Crystal; Symmetry; Case; Functional; Result
tetragonal ordered Mg0.5Cd0.5GeAs2; I-4, no. 82; temperature: 300; r2SCAN meta-GGA; "largest principal value of the r2SCAN BTE lattice thermal conductivity tensor at room temperature 8.97 W/(m·K); average LTC at room temperature excluding isotope scattering, from r2SCAN Boltzmann transport calculations 8.94 W/(m·K); relative weight of four-phonon processes in the scattering of heat-conducting phonons at room temperature (r2SCAN Boltzmann transport) 10.8 %; thermal-conductivity-weighted median phonon mean free path at room temperature from r2SCAN BTE calculations 223.3 nm; lattice thermal conductivity along the a axis at room temperature from the Boltzmann transport equation with r2SCAN 8.97 W/(m·K); component of the lattice thermal conductivity tensor along b at room temperature (DFT-r2SCAN, BTE) 8.97 W/(m·K)"
orthorhombic Y3In2Al; Cmmm, no. 65; -; r2SCAN meta-GGA; "minimum yttrium–aluminum bond distance d_min 3.14 Å; minimum yttrium–indium bond distance d_min 3.22 Å"
triclinic TlTcCl4; P-1, no. 2; -; HSE06 hybrid DFT; theoretical direct band gap 2.39 eV
tetragonal Ce2CdN2Se2; P42/nmc, no. 137; -; r2SCAN shifted to the HSE06 gap; "theoretical offset of the absorption onset above the band gap 0.02 eV; direct absorption edge (α = 10 μm⁻¹) 2.28 eV; α_direct at λ = 589 nm 4.9 per μm; ideal solar cell efficiency for a 0.5 μm thick absorber with direct absorption only 24.0 %"